Compound	Symmetry	Functional	Remark	Total spin moment [μB per formula unit]
Co7PtPd6	P4/mmm	r²SCAN	another spin order may be lower	16.37